tetragonal Ba$_3$SiS$_5$ (I4/mcm, tetragonal), p-type transport
functional: HSE06 + spin-orbit coupling
peak thermoelectric power factor per relaxation time at 300 K for a thermopower magnitude of 100 μV/K or more: 8.8 ×10¹⁰ W/(m K² s)

monoclinic NaCuO$_2$ (C2/m, monoclinic), electrons in the conduction band
functional: r2SCAN + spin-orbit coupling
remark: The undoped crystal's own electrons and holes change the coefficient by 10 μV/K or more up to 10¹⁸ per cm³ at 600 K and up to 10¹⁹ at 900 K, and the second set's often at heavier doping and lower temperature too. Those values hang on the gap, and on giving electrons and holes the same relaxation time. r2SCAN usually makes a gap too narrow. HSE06 gives these bands a gap of 2.52 eV
maximum S²σ/τ at 300 K: 15 ×10¹⁰ W/(m K² s)
maximum S²σ/τ at 600 K: 46 ×10¹⁰ W/(m K² s)
maximum S²σ/τ at 900 K: 73 ×10¹⁰ W/(m K² s)